DFT results

When BaCo2Ru2B4 [P-4] is calculated with DFT-PBE, the magnetic moment is 0.00 μB per formula unit.

We ran hybrid DFT (HSE06) on TbNi2P2 [I4/mmm] (remark: other calculations of this phase find no net moment) and found that its magnetic moment is 6.02 μB per formula unit.

We ran DFT (r2SCAN) on BaPt(AsO4)2 [C2/m] and found that its magnetic moment is 0.00 μB per formula unit.

When CsFe4Te4 [C2/m] is calculated with DFT (r2SCAN), the magnetic moment is 0.00 μB per formula unit.